When In4AsS3 [I4/mmm] is calculated with r2SCAN, the energy above hull is 122 meV/atom, the cohesive energy is 3.17 eV/atom, the states at Fermi level is 0.34 per eV per atom, the unenhanced Sommerfeld coefficient is 6.48 mJ/(mol K²) and the density is 5.86 g/cm³.
We ran r2SCAN+rVV10 on monoclinic Sn₆Te₃SeS₂ [C2/m] and found that its energy above hull is 56 meV/atom, its cohesive energy is 3.44 eV/atom, its states at Fermi level is 0.007 per eV per atom, its unenhanced Sommerfeld coefficient is 0.20 mJ/(mol K²), its density is 6.08 g/cm³ and its formation energy with spin-orbit coupling is -0.328 eV/atom.
When Pd5Pb3 [C2/c] is calculated with r2SCAN, the energy above hull is 10 meV/atom, the cohesive energy is 3.91 eV/atom, the states at Fermi level is 0.54 per eV per atom, the unenhanced Sommerfeld coefficient is 10.16 mJ/(mol K²), the density is 12.63 g/cm³ and the formation energy with spin-orbit coupling is -0.264 eV/atom.
When tetragonal Cu₂BeSnTe₄ [I4̄] is calculated with r2SCAN+rVV10, the isochoric heat capacity (50 K) is 78.4 J/(mol K), the isochoric heat capacity (100 K) is 136.0 J/(mol K), the isochoric heat capacity (200 K) is 174.4 J/(mol K), the isochoric heat capacity (298 K) is 186.4 J/(mol K), the isochoric heat capacity (600 K) is 196.0 J/(mol K) and the isochoric heat capacity (1000 K) is 198.4 J/(mol K).
When GdCu5 [P6/mmm] is calculated with r2SCAN, the energy above hull is 0.0 meV/atom, the cohesive energy is 4.08 eV/atom, the states at Fermi level is 0.57 per eV per atom, the unenhanced Sommerfeld coefficient is 8.04 mJ/(mol K²) and the density is 8.95 g/cm³.
When rhombohedral AlNi [R3̄m] is calculated with PBEsol+DMFT, the electronic heat capacity coefficient γ is 2.026 mJ/(mol K²).
When triclinic CoNb₂S₆ [P1̄] is calculated with r2SCAN+rVV10, the isochoric heat capacity (50 K) is 33.3 J/(mol K), the isochoric heat capacity (100 K) is 93.6 J/(mol K), the isochoric heat capacity (200 K) is 169.2 J/(mol K), the isochoric heat capacity (298 K) is 196.2 J/(mol K), the isochoric heat capacity (600 K) is 216.9 J/(mol K) and the isochoric heat capacity (1000 K) is 221.4 J/(mol K).
When the tetragonal Co₅Si (110) surface [P4/mmm] (5.4-Å-thick slab) is calculated with PBEsol+DMFT, the electronic heat capacity coefficient γ is 175.80 mJ/(mol K²).
When monoclinic Sc₃Br₇Cl [Cm] is calculated with r2SCAN+rVV10, the energy above hull is 19 meV/atom, the cohesive energy is 4.17 eV/atom, the states at Fermi level is 0.40 per eV per atom, the unenhanced Sommerfeld coefficient is 10.3 mJ/(mol K²) and the density is 3.91 g/cm³.
When cubic YB₁₂ [Fm3̄m] is calculated with r2SCAN, the isochoric heat capacity (50 K) is 6 J/(mol K), the isochoric heat capacity (100 K) is 32 J/(mol K), the isochoric heat capacity (200 K) is 101 J/(mol K), the isochoric heat capacity (298 K) is 166 J/(mol K), the isochoric heat capacity (600 K) is 265 J/(mol K) and the isochoric heat capacity (1000 K) is 300 J/(mol K).
When tetragonal TbFe₂Si₂ [I4/mmm] is calculated with r2SCAN, the energy above hull is 0.0 meV/atom, the states at Fermi level is 0.27 per eV per atom, the unenhanced Sommerfeld coefficient is 3.15 mJ/(mol K²), the density is 6.94 g/cm³ and the net moment without 4f moments is 5.03 μB per formula unit.
We ran PBEsol+DMFT on tetragonal RuCuZn₂ [P4₂/mmc] and found that its electronic heat capacity coefficient γ is 8.128 mJ/(mol K²).
We ran r2SCAN on monoclinic NaZnBe₂F₈ [C2/m] and found that its energy above hull is 65 meV/atom, its cohesive energy is 4.29 eV/atom, its states at Fermi level is 0.34 per eV per atom, its unenhanced Sommerfeld coefficient is 9.6 mJ/(mol K²) and its density is 3.07 g/cm³.
We ran r2SCAN+rVV10 on K2N3 [Fdd2] and found that its energy above hull is 115 meV/atom, its cohesive energy is 3.37 eV/atom, its states at Fermi level is 0.19 per eV per atom, its unenhanced Sommerfeld coefficient is 2.20 mJ/(mol K²) and its density is 1.20 g/cm³.
We ran r2SCAN on monoclinic V₂Fe₃Co₄ [C2/m] and found that its energy above hull is 120 meV/atom, its cohesive energy is 4.77 eV/atom, its states at Fermi level is 0.76 per eV per atom, its unenhanced Sommerfeld coefficient is 16.20 mJ/(mol K²) and its density is 7.95 g/cm³.
When monoclinic Ca₂La₃Sn₄ [P2₁/c] is calculated with r2SCAN, the energy above hull is 94 meV/atom, the cohesive energy is 4.03 eV/atom, the states at Fermi level is 0.52 per eV per atom, the unenhanced Sommerfeld coefficient is 11.07 mJ/(mol K²), the density is 5.35 g/cm³ and the formation energy with spin-orbit coupling is -0.813 eV/atom.
We ran r2SCAN+rVV10, harmonic on orthorhombic Li₂MgH₄ [Pbam] and found that its ratio of the lowest phonon gap's upper edge to its lower (1 if there is no gap) by r2SCAN is 1.03, its zero-point energy by r2SCAN is 124.0 meV per atom and its vibrational entropy at 298 K by r2SCAN is 74.9 J/(mol K).
When Ti3NbGe2C2 [P3m1] is calculated with r2SCAN, the energy above hull is 19 meV/atom, the cohesive energy is 6.25 eV/atom, the states at Fermi level is 0.46 per eV per atom, the unenhanced Sommerfeld coefficient is 8.64 mJ/(mol K²) and the density is 6.23 g/cm³.
When rhombohedral Co₂NiAl₂ [R3m] is calculated with PBEsol+DMFT, the electronic heat capacity coefficient γ is 45.865 mJ/(mol K²).
When orthorhombic Sr₅Sn₂ [Ibam] is calculated with r2SCAN, the energy above hull is 84 meV/atom, the cohesive energy is 2.78 eV/atom, the states at Fermi level is 0.12 per eV per atom, the unenhanced Sommerfeld coefficient is 1.89 mJ/(mol K²), the density is 4.13 g/cm³ and the formation energy with spin-orbit coupling is -0.563 eV/atom.
We ran r2SCAN on Cu7In3 with Zn on 14 of 28 Cu sites (remark: it fails the test of stability) and found that its volume change on forming from the elements is -4.71 %, its heat of formation is -0.00653 eV/atom and its energy above competing phases is 0.072 eV/atom.
We ran r2SCAN+rVV10 on melt-quenched amorphous Ta₂O₅-TiO₂-Nb₂O₅ (molar ratio 40.9:54:5.1) (remark: a learned potential made the glass) and found that its vibrational entropy at 300 K is 2.31 k_B per atom and its zero-point energy is 72.9 meV/atom.
We ran r2SCAN on tetragonal La₂Rh₄BiAs₃ [P4̄m2] and found that its energy above hull is 100 meV/atom, its cohesive energy is 4.94 eV/atom, its states at Fermi level is 0.63 per eV per atom, its unenhanced Sommerfeld coefficient is 14.9 mJ/(mol K²), its density is 9.45 g/cm³ and its formation energy with spin-orbit coupling is -0.876 eV/atom.
When MgCd3 [Pm-3m] is calculated with PBEsol, the lowest optical phonon at the zone centre (negative if imaginary) is 72.72 cm⁻¹, the mean linear thermal expansion coefficient at 300 K is 26.44 10⁻⁶/K, the mean Grüneisen parameter at 300 K is 2.283, the heat capacity at constant pressure at 300 K is 103.72 J/(mol K) and the entropy at 298.15 K is 182.80 J/(mol K). As measured, MgCd3 (P63/mmc) has a heat capacity of 28.24 cal/(mol K) (298 K).